Calculated properties

compound, symmetry, method, result
P42/mnm MnF2(110) on Ibam Ba2ZnAs2(010), -, r2SCAN+rVV10 with HSE06 band edges, valence offset (film less substrate) -3.28 eV; conduction offset (film less substrate) 0.420 eV
Bi4NbO8Br, Pbcn, r2SCAN, mean electron effective mass 0.37 m_e